First-principles data

formula  theory  remark  harmonic cV at 100 K [kJ/(kg K)]  harmonic cV at 150 K [kJ/(kg K)]  harmonic cV at 200 K [kJ/(kg K)]  harmonic cV at 250 K [kJ/(kg K)]  harmonic cV at 300 K [kJ/(kg K)]  harmonic cV at 400 K [kJ/(kg K)]
amorphous Si56Al36Mg8 oxide  r2SCAN+rVV10  a learned potential made the glass  0.260  0.421  0.557  0.671  0.764  0.902